DFT results

Al2GaInP4 (space group #111) was studied in DFT (PBE), where its unit cell volume (8 atoms) equals 177.0 Å³.

InY2N3 (space group #164) was studied in DFT (PBE), where its unit cell volume equals 84.84 Å³ and its number of atoms in the cell equals 6.

NaB4F13 (space group #1) was studied in DFT (r2SCAN), where its unit cell volume (Z = 1) equals 231.3 Å³.

RbSb (space group #19) was studied in HSE06+D3, where its unit cell volume equals 626.6 Å³ and its number of formula units Z equals 8.